hexagonal ThCu$_{2}$ (space group P6/mmm) / r2SCAN meta-GGA / cell volume 57.57 Å³ / number of formula units Z 1
cubic TiNb (space group Pm-3m) / r2SCAN meta-GGA / cell volume 34.63 Å³ / number of formula units Z 1 / volume per atom 17.32 Å³